First-principles data

Calculations on B11 ZrAg (P4/nmm, No. 129) with PBEsol yield a volume of the unit cell of 77.48 Å³, a number of formula units Z of 2 and a volume per atom of 19.37 Å³.

Calculations on chalcopyrite silver aluminum telluride with PBE yield a volume of the unit cell of 501.2 Å³, a number of formula units Z of 4 and a volume per atom of 31.32 Å³.

Calculations on LuInTe2 (Cm) with HSE06 yield a volume of the unit cell (Z = 2) of 268.5 Å³.

Calculations on cubic Ta$_3$Ni (Pm$\bar{3}$m, No. 221) with PBEsol yield a volume of the unit cell (Z = 1) of 63.96 Å³.

Calculations on rhombohedral Al$_4$NAsSb$_2$ (R3m, No. 160) with LDA yield a volume of the unit cell (hexagonal axes) of 528.1 Å³, a number of formula units Z of 3 and a volume per atom of 22.01 Å³.

Calculations on rock-salt strontium telluride with PET-OMat-S (machine-learned potential) yield a volume of the unit cell of 304.3 Å³ and a number of atoms in the cell of 8.

Calculations on cubic SrHoNiH$_5$ (P2$_1$3, No. 198) with r2SCAN yield a volume of the unit cell (32 atoms) of 387.2 Å³.

With PET-MAD-S 1.6 (machine-learned potential), we obtain for HfZrNbN3 (P-6m2) a volume of the unit cell (12 atoms) of 136.5 Å³.

With PBEsol, we obtain for Ca2SrZr2O7 (I4/mmm) a volume of the unit cell (Z = 2) of 339.4 Å³.

Calculations on tetragonal GeSi$_5$ (I$\bar{4}$m2, No. 119) with PBE yield a volume of the unit cell of 252.2 Å³, a number of atoms in the cell of 12 and a volume per atom of 21.02 Å³.

Calculations on Sn3Si3P8 (P-6) with PET-OMat-S (machine-learned potential) yield a volume of the unit cell of 357.9 Å³, a number of formula units Z of 1 and a volume per atom of 25.57 Å³.

Calculations on AuGe6P6 (C2/m) with r2SCAN yield a volume of the unit cell (26 atoms) of 577.5 Å³.

With BEEF-vdW, we obtain for cubic TiTa$_2$Mo (Fm$\bar{3}$m, No. 225) a volume of the unit cell (Z = 4) of 275.5 Å³ and a volume per atom of 17.22 Å³.

Calculations on Sr3In (P4/mmm) with r2SCAN yield a volume of the unit cell of 179.4 Å³ and a number of atoms in the cell of 4.

With PBEsol, we obtain for tetragonal BaCaMn$_2$Bi$_4$ (P4mm, No. 99) (remark: not the ground state) a volume of the unit cell of 227.3 Å³ and a number of atoms in the cell of 8.

Calculations on orthorhombic RuGa$_2$ (Fddd, No. 70) with LDA yield a volume of the unit cell of 327.5 Å³, a number of formula units Z of 8 and a volume per atom of 13.65 Å³.

Calculations on trigonal Ag$_8$CuSn$_3$ (P3m1, No. 156) with r2SCAN+SOC yield a volume of the unit cell of 233.3 Å³ and a number of formula units Z of 1.

With PET-OMat-S (machine-learned potential), we obtain for β-cobalt a volume of the unit cell of 43.47 Å³ and a number of atoms in the cell of 4.

With PBE, we obtain for rock-salt scandium nitride (Fm$\bar{3}$m, No. 225) a volume of the unit cell (Z = 4) of 91.49 Å³.

Calculations on MgZrSnO4 (C2/m) with r2SCAN+rVV10 yield a volume of the unit cell of 1989 Å³ and a number of atoms in the cell of 140.

Calculations on rhombohedral V$_4$MoSe$_9$S (R3m, No. 160) with r2SCAN+rVV10 yield a volume of the unit cell (hexagonal axes) of 909.9 Å³ and a number of atoms in the cell of 45.

Calculations on rhombohedral Cs$_2$BiCuI$_6$ (R3m, No. 160) with r2SCAN yield a volume of the unit cell (hexagonal axes) of 1378 Å³ and a number of atoms in the cell of 30.

Calculations on Ag2CdSiSe2S2 (Pc) with PET-OMat-S (machine-learned potential) yield a volume of the unit cell (Z = 2) of 393.5 Å³ and a volume per atom of 24.60 Å³.

Calculations on orthorhombic ScIn$_3$AlN$_5$ (Imm2, No. 44) with r2SCAN yield a volume of the unit cell of 285.0 Å³ and a number of formula units Z of 2.